First-principles data

Within DFT (r2SCAN), Hf3AuC2 (space group P63/mmc) is found to have a shear modulus of 84 GPa and a Young's modulus of 218 GPa.
Within DFT (PBEsol), Sc3NiZn2 (space group #164) (at 12 GPa) is found to have a volume of 15 Å³ per atom.